At the revPBE+D3 level, Sm4GaSbS9 (space group No. 41) shows a cell volume V of 2624 Å³, a number of atoms in the cell of 120 and a volume per atom of 21.87 Å³.

According to r2SCAN, Y2Pt3PdSi2 (space group No. 156) has a volume of the conventional unit cell (8 atoms) of 144.8 Å³.

At the PBEsol level, OsIr3Al4 (space group No. 229) shows a unit cell volume of 213.3 Å³, a number of atoms in the cell of 16 and a volume per atom of 13.33 Å³.

At the PET-MAD-S 1.6 (machine-learned potential) level, TaTi4W5 (space group P4/mmm) shows a cell volume of 161.9 Å³ and a number of formula units Z of 1.

According to LDA, KLiO (space group No. 216) has a unit cell volume (12 atoms) of 181.2 Å³.

At the r2SCAN level, K3Mn4O8 (space group C2/m) shows a volume of the conventional unit cell (30 atoms) of 387.9 Å³ and a volume per atom of 12.93 Å³.

At the MACE-MPA-0 (machine-learned potential) level, Nb2Mn3Si (space group No. 166) shows a unit cell volume (hexagonal axes, 18 atoms) of 242.5 Å³ and a volume per atom of 13.47 Å³.

At the r2SCAN level, CsCl-type AgLi (space group No. 221) shows a cell volume V (2 atoms) of 31.11 Å³.